[PBEsol with the coupling to phonons] Ag2SrBaRb4 [R3m]: γ = 14.85 mJ/(mol K²)
[r2SCAN] LuTe [P-6m2] (remark: the magnetic order is undecided): max. atomic moment = 0.28 μ_B, spontaneous magnetization = 0.17 T, spin polarization ratio at the Fermi energy (absolute value) = 32 %, FM stabilisation energy against the most favourable competing order = 0.5 meV per magnetic atom
[r2SCAN fit to orders, Monte Carlo] AgMn2Li4As3 [Imm2], transition: Curie: Curie temperature T_C by total-energy mapping = 361 K
[r2SCAN+rVV10] NbSnCl7 [Cm]: calculated band gap = 1.60 eV
[r2SCAN] LiSrIrH6 [F-43m]: magnetization M = 0.00 Bohr magnetons per atom
[HSEsol] ordered ZrI1.25Br0.75 [Pm]: calculated band gap = 0.64 eV
[HSE06] ZnLi2F4 [Fd-3m]: calculated band gap = 7.57 eV
[HSE06] VYLi2N3 [C2/m]: calculated band gap = 1.20 eV